compound & symmetry & theory & result \\
\hline
Ag$_{7}$Pd$_{2}$Sr$_{3}$ & R$\bar{3}$m & r2SCAN & field gradient Vzz (Pd) -4.44 ×10²¹ V/m²; field gradient's asymmetry (Pd) 0.00; quadrupole coupling size (Pd) 70.9 MHz; highest NQR line (Pd) 21.3 MHz \\
Bi$_{2}$SbSe$_{4}$ & C2/m & r2SCAN+rVV10 & field gradient Vzz (Bi) -22.1 ×10²¹ V/m²; field gradient's asymmetry (Bi) 0.45; quadrupole coupling size (Bi) 225 MHz; highest NQR line (Bi) 36.9 MHz; field gradient Vzz (Sb) -27.2 ×10²¹ V/m²; field gradient's asymmetry (Sb) 0.04 \\